DFT results

We ran isotropic Eliashberg theory in r2SCAN on PdBe2 (space group No. 166) (spin-orbit: if heavy) and found that its r2SCAN-based isotropic Migdal–Eliashberg critical temperature corrected for spin-orbit interaction where applicable is 0.5 K.